With SevenNet-0 (machine-learned potential), we obtain for Ti2MnCoSb2 (R3m) a bulk modulus K of 118 GPa.
With GGA-PBEsol, we obtain for CaCoNiGe$_2$ (I-4m2) a bulk modulus K of 101 GPa.
With r²SCAN, we obtain for La$_3$Pd$_3$Ge (Imm2) a bulk modulus K of 72 GPa.
With r²SCAN, we obtain for HfAs$_2$ (Pnma) a bulk modulus K of 122 GPa.
With r²SCAN, we obtain for TiRhPdAu (Pmmm) a bulk modulus K of 209 GPa.
Calculations on Zr$_3$Pd$_4$Ge$_4$ (Immm) with r²SCAN yield a bulk modulus K of 160 GPa.
Calculations on VMnIrGa (I-4m2) with r²SCAN yield a bulk modulus K of 171 GPa.
Calculations on CaLiAuAl (Cmc2$_1$) with GGA-PBEsol yield a bulk modulus K of 47 GPa.
With r²SCAN, we obtain for Ba$_2$FeUO$_6$ (Fm-3m) a bulk modulus K of 145 GPa.
Calculations on BaGa$_2$Sb$_2$O$_7$ (C2) with r2SCAN+rVV10 yield a bulk modulus K of 34 GPa.
Calculations on Co$_2$MgSi (Fm-3m) with DFT-LDA yield a bulk modulus K of 198 GPa.
Calculations on ZnGaPS (Pmm2) with r²SCAN yield a bulk modulus K of 82 GPa.